Task: estimate the r²SCAN result for CsBa4Hf2Ta3O16 (space group P4/mmm).
Answer: magnetic moment 0.00 μB/formula unit

Q: What does r²SCAN give for Ti5Re21Si3 (space group R3m)?
A: The magnetic moment is 0.00 μB/formula unit.

Task: estimate the r²SCAN result for Ag3Sn (space group P63/mmc).
Answer: magnetic moment 0.00 μB/formula unit

Task: estimate the r²SCAN result for Rb4WO5 (space group C2).
Answer: magnetic moment 0.00 μB/formula unit

Q: What does HSE give for Na2Ba2O (space group Ibam)?
A: The magnetic moment is 0.00 μB/formula unit.

Q: What does HSE give for Ba2MnTaO6 (space group I4/mmm)?
A: The magnetic moment is 0.00 μB/formula unit.

Task: estimate the r²SCAN result for LiTaO2 (space group R3m).
Answer: magnetic moment 0.00 μB/formula unit

Task: estimate the r²SCAN result for YCoOs (space group Imma).
Answer: magnetic moment 0.00 μB/formula unit

Task: estimate the r2SCAN+rVV10 result for CsPt5GaSb2 (space group P4/mmm).
Answer: magnetic moment 0.00 μB/formula unit

Q: What does r2SCAN+D4 give for MoTeSO8 (space group P3m1)?
A: The magnetic moment is 0.00 μB/formula unit.

Task: estimate the r²SCAN result for Sm2CdPdO6 (space group P21/c) (remark: 4f moments left out).
Answer: magnetic moment 0.00 μB/formula unit

Task: estimate the HSE result for Ca6SnO8 (space group Cmmm).
Answer: magnetic moment 0.00 μB/formula unit

Q: What does HSE give for strontium zirconate (space group Pnma)?
A: The magnetic moment is 0.00 μB/formula unit.

Task: estimate the GGA-PBE result for V12Cr (space group I4/m).
Answer: magnetic moment 0.00 μB/formula unit

Q: What does GGA-PBEsol give for CoNiCu5 (space group Cm) (remark: another spin order may be lower)?
A: The magnetic moment is 1.37 μB/formula unit.

Task: estimate the r2SCAN+rVV10 result for AcHg2In (space group Fm-3m).
Answer: magnetic moment 0.00 μB/formula unit